Simulation summary

Calculations on Na2PdH4 (sodium palladium hydride) in P4/mmm, #123 with r²SCAN yield an electron-phonon coupling λ with 0.1 electrons per atom in r2SCAN of 0.48, a logarithmic mean energy of the phonons that couple with 0.1 electrons per atom in r2SCAN of 66.0 meV, a superconducting temperature by anisotropic theory with 0.1 electrons per atom in r2SCAN of 7.5 K and a superconducting temperature with 0.1 electrons per atom in r2SCAN of 6.7 K.